tetragonal YPd12Sn3 [P4/mmm] by r²SCAN → color coordinate L* 84, CIE a* -3, b* coordinate in CIELAB colour space 6, C*_ab 7
hexagonal Sc3IrGa5 [P-62m] by r²SCAN → plasma frequency 3.23 eV, Fermi velocity v_F (rms) 4.86 ×10⁵ m/s, resistivity–mean free path product (ρλ) 24.0 ×10⁻¹⁶ Ω m², ω_p,min 3.20 eV, Drude plasma energy (maximum over directions) 3.28 eV, ρλ product along the best axis 23.7 ×10⁻¹⁶ Ω m²